tetragonal ordered Mg0.75Zn0.25Zr3 (space group P4/mmm) / DFT-r2SCAN / superconducting Tc (mu* = 0.10): 2.7 K / superconducting Tc (mu* = 0.16): 1.0 K
orthorhombic Zr3NiN (space group Cmcm) / DFT-r2SCAN / superconducting Tc (mu* = 0.10): 0.19 K / superconducting Tc (mu* = 0.16): 0.00 K
β-niobium monohydride / DFT-r2SCAN / superconducting Tc (mu* = 0.10): 0.15 K / superconducting Tc (mu* = 0.16): 0.00 K